When Ba2TiSnO6 (Fm-3m) is calculated with rigid-ion Morse (force field), the unit cell volume (Z = 4) is 536.0 Å³ and the volume per atom is 13.40 Å³.

When MgGeO2 (Cmc21, No. 36) is calculated with PBE, the cell volume (Z = 4) is 198.1 Å³ and the volume per atom is 12.38 Å³.

We ran PBE+D3(BJ) on In2GaAs3 (I-4m2, No. 119) and found that its unit cell volume (12 atoms) is 319.1 Å³ and its volume per atom is 26.59 Å³.

We ran HSE06 on C14 HfAl2 (P63/mmc, No. 194) and found that its unit cell volume (Z = 4) is 205.1 Å³ and its volume per atom is 17.09 Å³.

We ran HSE06 on NiAg2Sn2 (P-6m2, No. 187) and found that its cell volume is 95.42 Å³, its number of formula units Z is 1 and its volume per atom is 19.08 Å³.

When CdZrSeO6 (P312, No. 149) is calculated with r2SCAN, the cell volume (9 atoms) is 111.5 Å³.

When ZnBe4O5 (I-4, No. 82) is calculated with r2SCAN, the unit-cell volume is 153.4 Å³ and the number of formula units Z is 2.

When 4H-Ag (P63/mmc) is calculated with SCC-DFTB (tight binding), the unit cell volume is 77.06 Å³ and the number of atoms in the cell is 4.

We ran r²SCAN+rVV10 on TeSeBr (Cmcm) and found that its cell volume (12 atoms) is 372.2 Å³.

When La2S2BrI (Pmm2, No. 25) is calculated with HSE06+D3, the unit-cell volume is 220.8 Å³ and the number of formula units Z is 1.

We ran r²SCAN+rVV10 on LiLaI2 (P3m1, No. 156) and found that its unit cell volume (4 atoms) is 126.9 Å³ and its volume per atom is 31.73 Å³.

When PdAuIn2 (P-3m1) is calculated with PBEsol, the unit cell volume (4 atoms) is 83.22 Å³.

When Ti4FeRh (P4/mmm, No. 123) is calculated with OFR2, the cell volume V is 86.54 Å³ and the number of formula units Z is 1.

When TaAlSn (Imma) is calculated with r²SCAN+SOC, the unit-cell volume (Z = 4) is 270.6 Å³ and the volume per atom is 22.55 Å³.

When Rb2KPuCl6 (P21/c, No. 14) is calculated with r²SCAN+rVV10, the cell volume is 654.6 Å³, the number of atoms in the cell is 20 and the volume per atom is 32.73 Å³.

We ran PET-OMAD-S (machine-learned potential) on HgLi3 (Fm-3m, No. 225) and found that its cell volume is 268.5 Å³, its number of formula units Z is 4 and its volume per atom is 16.78 Å³.

We ran PET-MAD-S 1.6 (machine-learned potential) on LiBiSe2 (P4mm, No. 99) and found that its volume of the conventional unit cell is 101.7 Å³, its number of formula units Z is 1 and its volume per atom is 25.42 Å³.

When Ga2GeTe (I-42d, No. 122) is calculated with r2SCAN, the unit-cell volume (16 atoms) is 424.2 Å³ and the volume per atom is 26.51 Å³.

When Ba3Lu2O5S (P4/mmm, No. 123) is calculated with r2SCAN, the cell volume V is 211.5 Å³ and the number of formula units Z is 1.

We ran r²SCAN+rVV10 on SrIr2O5 (P-1) and found that its conventional cell volume (16 atoms) is 223.5 Å³ and its volume per atom is 13.97 Å³.

We ran PBE on Ba2ScNbO6 (Pmm2, No. 25) and found that its unit cell volume is 146.4 Å³, its number of formula units Z is 1 and its volume per atom is 14.64 Å³.

We ran PBEsol on Au2Se (Pn-3m, No. 224) (remark: doubtful) and found that its cell volume V is 166.5 Å³, its number of atoms in the cell is 6 and its volume per atom is 27.75 Å³.

When UAgGa (P63/mmc, No. 194) is calculated with SevenNet-0 (machine-learned potential), the unit cell volume is 119.1 Å³ and the number of atoms in the cell is 6.

When Al3BP4 (Pmm2, No. 25) is calculated with GFN1-xTB (tight binding), the cell volume V is 151.8 Å³ and the number of formula units Z is 1.